First-principles data

| Compound | Symmetry | Theory | Unit cell volume [Å³] | Number of formula units Z |
|---|---|---|---|---|
| Ge1 Pb4 Sn3 | Cm, monoclinic | MACE-MPA-0 (machine-learned potential) | 598.3 | 2 |
| Cd1 Te2 Zn1 | Pmm2, orthorhombic | HSE06 | 384.9 | 3 |